Q: What does GFN1-xTB (tight binding) give for MoW2TaS8 (Pmm2, No. 25)?
A: The volume of the unit cell is 203.2 Å³ and the number of atoms in the cell is 12.

Q: What does r2SCAN+U give for ilmenite-type calcium metaplumbate?
A: The volume of the unit cell (hexagonal axes, 30 atoms) is 433.8 Å³.

Q: What does PBE0 give for InAlCu2SeSTe2 (P1, No. 1)?
A: The volume of the unit cell is 202.9 Å³ and the number of atoms in the cell is 8.

Task: estimate the DFT (r2SCAN) result for Mo3WBC3 (P-6m2, No. 187).
Answer: volume of the unit cell 84.80 Å³ and number of atoms in the cell 8

Task: estimate the DFT (PBE) result for gallium phosphide (R-3m, No. 166).
Answer: volume of the unit cell (hexagonal axes) 251.9 Å³ and number of atoms in the cell 12

Task: estimate the hybrid DFT (HSE06) result for NiSrBr6 (R-3, No. 148).
Answer: volume of the unit cell (hexagonal axes) 715.2 Å³ and number of formula units Z 3

Task: estimate the r2SCAN+rVV10 result for Mg4GeTe5 (I-4, No. 82).
Answer: volume of the unit cell (Z = 2) 684.2 Å³ and volume per atom 34.21 Å³

Q: What does PET-OMat-S (machine-learned potential) give for SnNi5 (Cmmm, No. 65)?
A: The volume of the unit cell is 146.1 Å³ and the number of formula units Z is 2.

Q: What does PET-OMat-S (machine-learned potential) give for zinc blende chromium(II) selenide?
A: The volume of the unit cell is 196.4 Å³, the number of formula units Z is 4 and the volume per atom is 24.55 Å³.

Task: estimate the PET-MAD-S 1.6 (machine-learned potential) result for Hf3N (R-3c, No. 167).
Answer: volume of the unit cell (hexagonal axes, 24 atoms) 411.4 Å³

Q: What does r2SCAN+rVV10 give for LiBeAs (P4/nmm)?
A: The volume of the unit cell is 85.80 Å³ and the number of formula units Z is 2.

Task: estimate the DFT (r2SCAN) result for SnGa2In2O8 (C2/m, No. 12).
Answer: volume of the unit cell (Z = 2) 317.5 Å³ and volume per atom 12.21 Å³

Q: What does DFT (r2SCAN) give for CuAc2CsS4 (Cmcm, No. 63)?
A: The volume of the unit cell (32 atoms) is 944.0 Å³.

Task: estimate the r2SCAN+rVV10 result for BiPt2Sb (P-6m2, No. 187).
Answer: volume of the unit cell 86.80 Å³ and number of formula units Z 1

Task: estimate the r2SCAN+SOC result for Ru3LuB2 (P6/mmm, No. 191).
Answer: volume of the unit cell 77.03 Å³ and number of formula units Z 1

Q: What does PBE+U give for Mn2MgF6 (R3, No. 146)?
A: The volume of the unit cell (hexagonal axes, 27 atoms) is 386.6 Å³.

Q: What does PBE+U give for Co2YLiF8 (I422, No. 97)?
A: The volume of the unit cell (Z = 2) is 287.0 Å³.

Task: estimate the MACE-MPA-0 (machine-learned potential) result for SrCaAg2Cl6 (R3, No. 146).
Answer: volume of the unit cell (hexagonal axes) 839.4 Å³ and number of formula units Z 3

Q: What does DFT (PBEsol) give for ScInN2 (P3m1, No. 156)?
A: The volume of the unit cell is 59.12 Å³ and the number of formula units Z is 1.

Q: What does DFT (LDA) give for YLiS2 (R-3m, No. 166)?
A: The volume of the unit cell (hexagonal axes, 12 atoms) is 227.7 Å³.

Task: estimate the r2SCAN+rVV10 result for melilite-type strontium magnesium disilicate.
Answer: volume of the unit cell 327.8 Å³ and number of formula units Z 2

Task: estimate the r2SCAN+rVV10 result for AgCsO (I4/mmm, No. 139).
Answer: volume of the unit cell (24 atoms) 629.0 Å³

Task: estimate the r2SCAN+rVV10 result for BaGa2Se2S2 (Cccm).
Answer: volume of the unit cell 758.5 Å³ and number of formula units Z 4

Task: estimate the DFT (PBEsol) result for AlB3As4 (R3m, No. 160).
Answer: volume of the unit cell (hexagonal axes, Z = 3) 375.1 Å³

Task: estimate the r2SCAN+rVV10 result for Ti4HfTe10 (P-3m1, No. 164).
Answer: volume of the unit cell 419.1 Å³ and number of formula units Z 1

Q: What does DFT (r2SCAN) give for antifluorite Mg2Ge (Fm-3m)?
A: The volume of the unit cell is 258.1 Å³, the number of atoms in the cell is 12 and the volume per atom is 21.51 Å³.

Task: estimate the PET-MAD-S 1.6 (machine-learned potential) result for ordered CdS0.5Se0.5 (R-3m, No. 166).
Answer: volume of the unit cell (hexagonal axes, 12 atoms) 258.3 Å³

Q: What does DFT (r2SCAN) give for NiSrSi2 (Cmcm, No. 63)?
A: The volume of the unit cell is 292.0 Å³ and the number of atoms in the cell is 16.

Q: What does N12 give for V3Nb3C2N4 (P3m1, No. 156)?
A: The volume of the unit cell is 115.0 Å³, the number of formula units Z is 1 and the volume per atom is 9.583 Å³.

Task: estimate the r2SCAN+D3 result for Sb2TeSe2 (R-3m, No. 166).
Answer: volume of the unit cell (hexagonal axes) 433.1 Å³, number of atoms in the cell 15 and volume per atom 28.87 Å³

Q: What does DFT (r2SCAN) give for W3SiC (Cmcm, No. 63)?
A: The volume of the unit cell is 260.2 Å³, the number of atoms in the cell is 20 and the volume per atom is 13.01 Å³.

Task: estimate the DFT (r2SCAN) result for V2MgRb2Cs4O8Te (P-3m1, No. 164).
Answer: volume of the unit cell (18 atoms) 474.5 Å³